Calculated properties

compound; symmetry; functional; remark; Sommerfeld coefficient γ [mJ/(mol K²)]
Sc2SbO; Pmmn; PBEsol with the coupling to phonons; relaxed again into space group P4/nmm; 4.92
LiInGa2; P4/mmm; PBEsol with the coupling to phonons; -; 6.14
PtTe5; P2/m; PBEsol with the coupling to phonons; -; 6.56
Sc4Se3S; Cmmm; PBEsol with the coupling to phonons; -; 13.92